* Ba2ZnSb2 (Ibam), Al on Zn's site, in the growth that favours it most: r2SCAN+rVV10 with HSE06 band edges formation energy at the VBM for charge state +1 -0.26 eV, formation energy at the VBM for charge state 0 0.51 eV
* TiGeO3 (No. 148): r2SCAN net magnetization 0.00 Bohr magnetons per atom
* Hg4SSeTe2 (No. 111): PET-MAD-S 1.6 (machine-learned potential) bulk modulus B0 44 GPa
* Ir3MoHf4 (No. 139): PET-OMat-S (machine-learned potential) elastic stiffness coefficient c44 75.51 GPa, Poisson's ratio (Voigt–Reuss–Hill average) 0.337, longitudinal wave velocity of the polycrystalline aggregate 4.244 km/s, polycrystalline transverse sound velocity 2.104 km/s, elastic Debye temperature θD 270.3 K
* Ir(111)/scheelite-type BaWO4(101) interface: r2SCAN+rVV10 with HSE06 band edges n-type Schottky barrier height 3.20 eV
* La6RhIr2Pt (R3): r2SCAN position of the reflectivity dip 610 nm, reflectance R(λ_dip) 40 %
* ZnMg8N6 (No. 193): r2SCAN (remark: has imaginary modes) maximum phonon frequency 718 cm-1, maximum ωLO(Γ) 718 cm-1
* GaNiTa (No. 216): r2SCAN directionally averaged high-frequency permittivity 24.24
* CuIr2Y2 (No. 71): r2SCAN cell volume per atom 19.5 Å^3/atom
* TlTmSe2 (R-3m): r2SCAN+rVV10 average self-force constant of Tl 26 N/m, average self-force constant of Tm 119 N/m, average self-force constant of Se 89 N/m
* InBa2SbSe5 (No. 36): r2SCAN and r2SCAN+rVV10 (remark: has imaginary modes) ε∞ 7.64, refractive index 2.76, birefringence magnitude 0.365, electronic zero-frequency reflectivity R(0) 0.220, electronic dipole polarizability 44.3 Å³ per formula unit, maximum polar LO phonon wavenumber 236 cm-1
* Sn4SSeTe2 (R-3m), at 3 GPa: r2SCAN volume change -5.324 %